First-principles data

Ca2Ni4Ge3P (space group P4mm) was studied in DFT (r2SCAN), where its unit cell volume (Z = 1) equals 157.7 Å³.

Ir2In3 (space group No. 164) was studied in DFT (r2SCAN), where its unit cell volume equals 97.15 Å³ and its number of atoms in the cell equals 5.

Pt2Mo-type VNi2 was studied in DFT (LDA), where its unit cell volume equals 63.99 Å³ and its number of formula units Z equals 2.

Ga2AsBi (space group P3m1) was studied in PET-OMat-S (machine-learned potential), where its unit cell volume (Z = 1) equals 114.8 Å³.

Within DFT-PBEsol, Ti5CrSe6 (space group P-31m) is found to have a unit cell volume (Z = 1) of 198.0 Å³.

Within DFT-PBEsol, Ti2N2O (space group Cmc21) is found to have a unit cell volume (Z = 4) of 325.8 Å³.

PbCo2ZrO6 (space group No. 123) was studied in DFT-PBEsol, where its unit cell volume equals 101.1 Å³, its number of atoms in the cell equals 10 and its volume per atom equals 10.11 Å³.

In2CS (space group No. 156) was studied in MACE-MPA-0 (machine-learned potential), where its unit cell volume (Z = 1) equals 83.98 Å³.